With r²SCAN+rVV10, we obtain for RbY2CuS4 (space group Cmcm) a unit-cell volume of 737.6 Å³ and a number of formula units Z of 4.
With DFT-PBEsol, we obtain for KCN (potassium cyanide) (space group R3m) a unit cell volume (hexagonal axes) of 168.2 Å³ and a number of formula units Z of 3.